First-principles data

[vdW-DF] Ga2In4SSe5 (P3m1), at 6 GPa: m_e* = 0.10 m₀
[r²SCAN+rVV10] SrSn2S4 (Pnma): m_e* = 0.80 m₀